Simulation summary

Task: estimate the r²SCAN result for Cu2ZnO3 [No. 164].
Answer: volume of the conventional unit cell (Z = 1) 56.59 Å³

Q: What does GGA-PBE give for lutetium orthotantalate [No. 13] (remark: doubtful)?
A: The unit cell volume is 152.6 Å³, the number of formula units Z is 2 and the volume per atom is 12.72 Å³.